KAuTe (space group P6_3/mmc) by r2SCAN with spin–orbit coupling (remark: The undoped crystal's own electrons and holes change the coefficient by 10 μV/K or more up to 10²⁰ per cm³ at 300 K, up to 10²⁰ at 600 K and up to 10²⁰ at 900 K, and the second set's often at heavier doping and lower temperature too. Those values, of which some even have their sign reversed, hang on the overlap, and on giving electrons and holes the same relaxation time. r2SCAN can close a real gap) → undoped conductivity over relaxation time (a, 300 K) 8.6 ×10¹⁸ per Ω m s, undoped conductivity over relaxation time (a, 600 K) 15 ×10¹⁸ per Ω m s, undoped conductivity over relaxation time (a, 900 K) 21 ×10¹⁸ per Ω m s, undoped conductivity over relaxation time (c, 300 K) 0.15 ×10¹⁸ per Ω m s, undoped conductivity over relaxation time (c, 900 K) 0.21 ×10¹⁸ per Ω m s
RbNa2BO3 (space group Pmmn), substitutional nitrogen on the oxygen site, 4f site at (0.54, 0.25, 0.66) by r2SCAN with HSE06 band edges (remark: further charges may be stable) → emission width at 300 K (hole capture at charge -1) 0.72 eV
NbS2 (space group R-3m) by r2SCAN+rVV10 (remark: doubtful: it includes the strain energy of another functional's geometry) → energy of formation -1.20 eV per atom [expt.: NbS2 (phase not stated): formation enthalpy -356 kJ/mol (298.15 K)]
AgZnGa (space group P3m1), (11-20)-oriented surface, 8.8-Å-thick slab by r2SCAN meta-GGA → mean distance to the nearest neighbour 2.618 Å, distance between the film's outermost nuclei 7.341 Å, shortest distance between two atoms 2.545 Å